Ca2Pt2In3Sn (Cm)
functional: DFT-r2SCAN
cell volume per atom: 23 Å3/atom

SrTa2S6 (C2/m, monoclinic)
functional: r²SCAN+rVV10
cell volume per atom: 25 Å3/atom

UPt5 (F-43m, cubic)
functional: rVV10
remark: doubtful
cell volume per atom: 18 Å3/atom

Co3GeAl2 (P4/mmm, tetragonal)
functional: HSEsol
cell volume per atom: 11 Å3/atom

LiIn2SbTe2 (I-4m2, tetragonal)
functional: DFT-r2SCAN
cell volume per atom: 34 Å3/atom

Sr2PtGa (R3m)
functional: r²SCAN+rVV10
cell volume per atom: 33 Å3/atom

Ca4NiO5 (Pmmn, orthorhombic)
functional: r²SCAN+U
cell volume per atom: 13 Å3/atom

CsKPH (P3m1)
functional: MACE-MPA-0 (machine-learned potential)
cell volume per atom: 33 Å3/atom